{"compound": "BaAg4Cd", "space_group": "P6/mmm", "method": "DFT-PBEsol", "cell volume [Å³]": 141.6, "number of formula units Z": 1, "volume per atom [Å³]": 23.60}
{"compound": "Pb4GeS4Se", "space_group": "R3m", "method": "DFT (r2SCAN)", "cell volume (hexagonal axes) [Å³]": 777.9, "number of formula units Z": 3}
{"compound": "ordered Al0.5In1.5S3", "space_group": "Cm", "method": "PET-OMat-S+D3(BJ) (machine-learned potential)", "cell volume (20 atoms) [Å³]": 559.9}
{"compound": "rock-salt cadmium selenide", "method": "DFT-PBEsol", "cell volume [Å³]": 178.2, "number of formula units Z": 4}
{"compound": "ordered Sr1.5Ca0.5Pt3Cu", "space_group": "R3m", "method": "DFT (r2SCAN)", "cell volume (hexagonal axes, 36 atoms) [Å³]": 687.4}
{"compound": "Cu2InAlO4", "space_group": "P-3m1", "method": "DFT (LDA)", "cell volume [Å³]": 91.44, "number of atoms in the cell": 8, "volume per atom [Å³]": 11.43}
{"compound": "CrMo", "space_group": "Fd-3m", "method": "PET-OMat-S+D3(BJ) (machine-learned potential)", "cell volume (16 atoms) [Å³]": 213.6, "volume per atom [Å³]": 13.35}
{"compound": "CrFeMnCoN4", "space_group": "P4/nmm", "method": "DFT (r2SCAN)", "cell volume [Å³]": 139.2, "number of atoms in the cell": 16}